Crystal  Space group  Case  Method  Result  measured
La$_{2}$GaGe$_{2}$  No. 63  -  r2SCAN  volumetric mass density 6.56 g/cm3; E$_{coh}$ per atom 4.54 eV per atom; Fermi-level density of states 0.42 per eV per atom  -
TiNiCu  No. 107  -  r²SCAN+rVV10  volumetric mass density 7.53 g/cm3; decomposition energy (negative if stable) -23 meV atom⁻¹; E$_{coh}$ per atom 4.96 eV per atom; Fermi-level density of states 0.42 per eV per atom  -
YGe$_{3}$  No. 63  -  r²SCAN+rVV10  volumetric mass density 6.23 g/cm3; decomposition energy (negative if stable) 32 meV atom⁻¹; E$_{coh}$ per atom 4.64 eV per atom; Fermi-level density of states 0.29 per eV per atom  -
V$_{2}$BeB$_{3}$  No. 194  -  r2SCAN  volumetric mass density 4.92 g/cm3; decomposition energy (negative if stable) 49 meV atom⁻¹; E$_{coh}$ per atom 5.94 eV per atom; Fermi-level density of states 0.31 per eV per atom  -
N$_{2}$S$_{4}$O$_{4}$  No. 1  -  PBE+D3  volumetric mass density 2.12 g/cm3  -
LuTaO$_{4}$  No. 63  -  PBE  volumetric mass density 7.19 g/cm3; decomposition energy (negative if stable) 127 meV atom⁻¹; E$_{coh}$ per atom 7.22 eV per atom  LuTaO4 (phase not stated): density = 9.75 g/cm³
MgIn$_{2}$F$_{4}$  No. 139  -  r2SCAN  volumetric mass density 4.74 g/cm3; decomposition energy (negative if stable) 115 meV atom⁻¹; E$_{coh}$ per atom 4.03 eV per atom  -
SrBiO$_{3}$  No. 14  -  r2SCAN  volumetric mass density 7.39 g/cm3; decomposition energy (negative if stable) -6 meV atom⁻¹; E$_{coh}$ per atom 4.52 eV per atom  -
YCl$_{3}$  No. 12  -  r²SCAN+D4  volumetric mass density 2.63 g/cm3  density = 2.67 g/cm³
KMn$_{2}$F$_{6}$  No. 225  -  r²SCAN+U  volumetric mass density 3.36 g/cm3; Fermi-level density of states 0.11 per eV per atom  -
Rb$_{2}$Ag$_{7}$  No. 164  -  r2SCAN  volumetric mass density 7.24 g/cm3; decomposition energy (negative if stable) 130 meV atom⁻¹; E$_{coh}$ per atom 2.27 eV per atom; Fermi-level density of states 0.30 per eV per atom  -
quartz-type BPO4  P3121  -  r2SCAN  volumetric mass density 3.06 g/cm3; decomposition energy (negative if stable) 27 meV atom⁻¹; E$_{coh}$ per atom 5.94 eV per atom  density = 3.05 g/cm³ (quartz type, sink-float)
VMnPd$_{2}$  No. 139  -  r2SCAN  volumetric mass density 9.10 g/cm3; decomposition energy (negative if stable) 19 meV atom⁻¹; E$_{coh}$ per atom 4.41 eV per atom; Fermi-level density of states 0.81 per eV per atom  -
IrP  No. 194  spin-paired calculation  PBE  volumetric mass density 12.36 g/cm3; E$_{coh}$ per atom 5.71 eV per atom; Fermi-level density of states 0.54 per eV per atom  -
NiCuZn$_{2}$  No. 123  -  r2SCAN  volumetric mass density 8.73 g/cm3; decomposition energy (negative if stable) 9 meV atom⁻¹; E$_{coh}$ per atom 3.05 eV per atom; Fermi-level density of states 0.40 per eV per atom  -
LaCoGe2  Cmcm  -  r2SCAN  volumetric mass density 7.34 g/cm3; decomposition energy (negative if stable) -23 meV atom⁻¹; Fermi-level density of states 0.34 per eV per atom  -
RbYO$_{2}$  No. 194  -  r2SCAN  volumetric mass density 5.03 g/cm3; decomposition energy (negative if stable) -117 meV atom⁻¹; E$_{coh}$ per atom 5.59 eV per atom  -
Fe$_{3}$(HPO$_{4}$)$_{2}$(OH)$_{5}$·H$_{2}$O  No. 1  -  r²SCAN+U+rVV10  volumetric mass density 2.98 g/cm3  -
PtPS  No. 14  -  r2SCAN  volumetric mass density 8.02 g/cm3; decomposition energy (negative if stable) 34 meV atom⁻¹; E$_{coh}$ per atom 4.60 eV per atom  -
tetragonal Sr$_{2}$MgWO$_{6}$  -  -  r2SCAN  volumetric mass density 6.44 g/cm3; decomposition energy (negative if stable) -55 meV atom⁻¹; E$_{coh}$ per atom 6.05 eV per atom  -
Rh$_{7}$Bi$_{4}$S$_{4}$  No. 12  -  r2SCAN  volumetric mass density 9.69 g/cm3; decomposition energy (negative if stable) 8 meV atom⁻¹; E$_{coh}$ per atom 4.34 eV per atom; Fermi-level density of states 0.51 per eV per atom  -
MgFeF$_{6}$  No. 14  -  r²SCAN+U  volumetric mass density 3.27 g/cm3; decomposition energy (negative if stable) 25 meV atom⁻¹  -
Li$_{5}$In$_{2}$Al$_{2}$  No. 164  -  r2SCAN  volumetric mass density 3.37 g/cm3; decomposition energy (negative if stable) -5 meV atom⁻¹; E$_{coh}$ per atom 2.51 eV per atom; Fermi-level density of states 0.15 per eV per atom  -
Mo$_{2}$IBrCl$_{4}$  No. 38  -  r²SCAN+U+rVV10  volumetric mass density 3.89 g/cm3  -